At the r2SCAN+rVV10 level, KMnPSe5 [C2/m, monoclinic] shows a size of the Mn NMR quadrupolar coupling C_Q of 13.0 MHz, a frequency of the uppermost Mn NQR line of 3.65 MHz, a principal component of the electric field gradient at the phosphorus site of 2.31 ×10²¹ V/m² and an asymmetry parameter of the electric field gradient at P of 0.45.
According to r²SCAN, Bi2O3 [P-421c] has a CBM effective mass of 0.36 m0.
At the r²SCAN level, Ce2NiB10 (201) [Pbam, orthorhombic] (2 B termination above B) shows a magnetic moment within the atomic spheres of the uppermost Ce atoms of 0.75 Bohr magnetons.
At the PBEsol level, LaCoNb2O7Br [P4/mmm] shows an E_f of -2.50 eV/atom.
At the r²SCAN level, CaScCF [Pnma] shows a crystallographic density D_x of 3.04 g/cm³, a ΔE vs. competing phases of 151 meV/atom and an E_coh of 5.40 eV/atom.
According to r²SCAN, γ2-Cr5Al8 (11-20) (Al termination above Cr2Al3) has a change in distance of the outermost Al atoms from the slab midplane on relaxation of -0.07 Å.
According to r²SCAN, Ti4PtZn [Cmmm, orthorhombic] has an atomic volume of 15.9 Å³/atom.
At the r²SCAN level, CN [Pnnm, orthorhombic] (at 300 K) shows a median v_g of heat-carrying phonons along the κ_max direction of 8.3 km s⁻¹ and a median heat-carrier lifetime in the most thermally conductive direction of 29 ps.
At the r²SCAN level, AgCuS2 [Pmmm, orthorhombic] shows an E_f of -0.13 eV/atom.
According to PET-MAD-S 1.6+D3(BJ) (machine-learned potential), AuPS2 [Pm] has a lowest zone-centre optic mode frequency (negative when imaginary) of 93.91 cm^-1.
According to r2SCAN+rVV10, KNa2PuBr6 [R3, rhombohedral] has a density of states effective mass for electrons of 25 m0, an effective density of states in the conduction band at 300 K of 3.1e+21 cm⁻³, an energy difference from the first conduction band to the next with the same spin of 0.00 eV, an E_CBM(opposite spin) − E_CBM of 1.68 eV, a DOS effective mass m*_DOS (holes) of 22 m0 and a hole effective density of states (Nv) at 300 K of 2.6e+21 cm⁻³.
At the HSE06 level, Si on Al's site next to a vacancy of La in rhombohedral LaAlO3 [R-3c] (remark: the host may rearrange around Si_Al–v_La(+1)) shows a pairing energy (Si_Al^+ + Vac_La^0 → (Si_Al–Vac_La)^+, isolated defects minus complex) of 0.12 eV.
According to r2SCAN+rVV10 with HSE06 band edges, a PtSe2/W0.5Mo0.5Se2 heterobilayer has a conduction band offset (top layer relative to the bottom layer) of -0.400 eV.
According to r2SCAN+rVV10, Tl2US2Br4 [C2/m, monoclinic] has a m*_h (21° off [101]) of 2.5 m0, a m*_h (12° off [10−1]) of 3.4 m0 and a hole effective mass along the b axis of 6.0 m0.
According to r²SCAN, CuScOS [P4/nmm, tetragonal] has a maximum phonon frequency of 668 cm^-1, a highest Γ-point LO phonon wavenumber of 635 cm^-1, an average phonon frequency ⟨ω⟩ of 258 cm^-1, a Debye temperature from the mean lattice vibrational frequency of 494 K, a width of the widest forbidden frequency range between phonon bands of 0 cm^-1 and a ZPE of 47.9 meV/atom.
According to r2SCAN with HSE06 band edges, AuCu on GaAs(001) (remark: this method failed its lab check) has a φ_Bn of 0.66 eV and a φ_Bp of 0.57 eV.
According to r2SCAN+U, Mn5Fe4O12 [P-1, triclinic] has an E_f of -1.90 eV/atom.
According to HSE06, with r2SCAN's spin-orbit correction, Cd2TeO5 [C2/c] (wavelength: 355, thickness: 2000, diameter: 80, bias: 5, gap: HSE06, bands: semilocal) has a calculated bandgap of the photodiode absorber of 2.25 eV.
At the the study of doping limits (r2SCAN, against HSE06's band edges) level, Sr4TiN4 [P-1, triclinic] shows an upper limit of the Fermi level under n-type doping, measured down from the CBM of -0.33 eV and a VBM-referenced Fermi energy at the hole-doping limit of 0.33 eV.
At the r2SCAN+rVV10 level, Sc2Te3 [Fddd, orthorhombic] (at 300 K) shows a lattice thermal conductivity κ_L in the a direction of 3.4 W/(m·K), a b-axis lattice thermal conductivity of 3.7 W/(m·K) and a lattice thermal conductivity along [001] of 3.4 W/(m·K).
At the r2SCAN+rVV10 level, amorphous Si62Ca38 oxynitride with 18% N (remark: a learned potential made the glass; this method failed its lab check; its conductivities tend to be low) shows a thermal conductivity at 300 K from Allen-Feldman theory of 0.903 W/(m·K) and a thermal diffusivity (300 K) of 0.444 mm²/s.
According to r²SCAN, Hf2TiNi4Sb4 [I-42m, tetragonal] has a frequency of the most intense IR-active phonon of 257 cm^-1, an intensity of the strongest IR band of 889 km/mol, a total integrated IR intensity of 2839 km/mol and a highest longitudinal-optic (LO) polar mode frequency of 272 cm^-1.
According to SevenNet-l3i5 (machine-learned potential), Ti3VSi2 [Cmmm, orthorhombic] (remark: doubtful: it relaxed to a cell whose proportions differ from the given one's by over 8%) has a lowest zone-centre optic mode frequency (negative when imaginary) of 137.9 cm^-1.
According to r²SCAN, Sr3RuO6 [R-3, rhombohedral] has a Sr 4d projected DOS at the Fermi level (states/eV per Sr atom) of 0.080, a Ru 4d projected DOS at the Fermi level (states/eV per Ru atom) of 2.16 and an O 2p projected DOS at the Fermi level (states/eV per O atom) of 0.51.